Computed values

rocksalt PbSe, Tl substituting for Pb (Tl(Pb)), in the growth regime where the defect forms most readily; r²SCAN+rVV10 with HSE06 band edges; formation energy with Fermi level in mid gap -0.16 eV